{"formula": "Hf_Ni substitutional defect at the interface between NiSi(101) and Si(111)", "case": "1.95 x 10^14 cm^-2", "xc": "r2SCAN", "remark": "another sort of site lies lower; a lone dopant may differ; an idealized interface; this method failed its lab check", "ΔE vs. main interface site (Si site, Si interior) [eV]": 3.30, "substitutional impurity energy on the nickel site in the second atomic plane of NiSi, referenced to the principal interface site [eV]": 0.00, "ΔE (substituting for Ni in bulk NiSi, relative to the main interface site) [eV]": 2.11, "ΔE (substituting for Si in bulk NiSi, relative to the main interface site) [eV]": 1.24}
{"formula": "NiGe(101)/Ge(111) contact with S dopant atoms on interfacial Ge sites", "case": "1.79 x 10^14 cm^-2", "xc": "r2SCAN", "remark": "an idealized interface; this method failed its lab check", "energy change on moving from the main interface site to an interstitial site in the bulk of germanium [eV]": 2.83, "ΔE vs. main interface site (Ge site, Ge interior) [eV]": 2.93, "relative energy ΔE (Ge site, Ge atomic layer 6, main interface site = 0) [eV]": 2.90, "energy change on moving the impurity from the main interface site to a substitutional site in the third atomic layer of Ge [eV]": 2.36, "energy on the substitutional site in the first atomic layer of Ge relative to the main interface site [eV]": 1.92, "interfacial substitutional (Ge site) energy offset from the main interface site [eV]": 0.57}
{"formula": "Co_Ni substitutional defect at the interface between NiGe(101) and Ge(111)", "case": "1.79 x 10^14 cm^-2", "xc": "r2SCAN", "remark": "an idealized interface; this method failed its lab check", "ΔE vs. main interface site (Ge site, Ge interior) [eV]": 2.01, "substitutional impurity energy on the nickel site in the second atomic plane of NiGe, referenced to the principal interface site [eV]": 0.00, "ΔE (substituting for Ni in bulk NiGe, relative to the main interface site) [eV]": 0.16}
{"formula": "substitutional Sb at the Al(001)/Si(001) interface, on the Si site", "case": "1.69 x 10^14 cm^-2", "xc": "r2SCAN", "remark": "the contact is strongly strained; a lone dopant may differ; an idealized interface; this method failed its lab check", "ΔE vs. main interface site (Si site, Si interior) [eV]": 1.27, "relative energy ΔE (Si site, Si atomic layer 6, main interface site = 0) [eV]": 1.03, "energy change on moving the impurity from the main interface site to a substitutional site in the third atomic layer of Si [eV]": 0.65, "E_rel (substitutional, Si atomic layer 2, main interface site = 0) [eV]": 0.47, "energy on the substitutional site in the first atomic layer of Si relative to the main interface site [eV]": 0.00, "energy on the substitutional site in the first atomic layer of Al relative to the main interface site [eV]": 0.14}
{"formula": "Cl as an interstitial at the interface of SiO2 on Si(001), abrupt model", "case": "1.69×10¹⁴ per cm²", "xc": "r2SCAN", "remark": "another sort of site lies lower; a nearly equal site gives another shift; energies inside the insulator are largely the cost of charging the slab; an idealized interface; this method failed its lab check", "energy change on moving from the main interface site to an interstitial site in the bulk of silicon [eV]": 1.66, "interfacial substitutional (O site) energy offset from the main interface site [eV]": -1.11, "ΔE (interface interstitial minus main interface site) [eV]": 0.00, "ΔE (substituting for O in bulk SiO2, relative to the main interface site) [eV]": -0.30, "ΔE (main interface site → interstitial site in bulk SiO2) [eV]": 0.26}
{"formula": "PtSi(001)/Si(001) interface with N substituted for Si", "case": "0.84 x 10^14 cm^-2", "xc": "r2SCAN", "remark": "another sort of site lies lower; an idealized interface; this method failed its lab check", "ΔE vs. main interface site (Si site, Si interior) [eV]": 1.83, "energy change on moving from the main interface site to an interstitial site in the bulk of silicon [eV]": 1.62, "E(Si site, 7th Si atomic layer) − E(main interface site) [eV]": 1.82, "energy change on moving the impurity from the main interface site to a substitutional site in the third atomic layer of Si [eV]": 1.06, "energy on the substitutional site in the first atomic layer of Si relative to the main interface site [eV]": 0.05, "ΔE (interface interstitial minus main interface site) [eV]": -1.18}